DFT results

TiAl3-type TaPt$_{3}$
functional: r2SCAN meta-GGA
r2SCAN logarithmically averaged phonon energy ħω_log: 13.7 meV
product λ⟨ω²⟩ of EPC constant and mean square phonon frequency: 49 meV²